Tl2SnP2S6 in P-3 / DD-r2SCANH with spin-orbit coupling / energy by which the lowest direct gap exceeds the band gap with the DD-r2SCANH functional: 0.20 eV
LiTl2YF6 in Fm-3m / DD-r2SCANH with spin-orbit coupling / energy by which the lowest direct gap exceeds the band gap with the DD-r2SCANH functional: 0.00 eV
BaTa2O6 in P-31m / DD-r2SCANH with spin-orbit coupling / energy by which the lowest direct gap exceeds the band gap with the DD-r2SCANH functional: 0.18 eV
trigonal Cd2BiNaSe4 in P-3m1 / DD-r2SCANH with spin-orbit coupling / energy by which the lowest direct gap exceeds the band gap with the DD-r2SCANH functional: 0.22 eV